r²SCAN gives CuCrTeO6 in P42nm a fractional change in magnetic moment per fractional change in volume of 0.29 and a bulk modulus (K) of 202 GPa.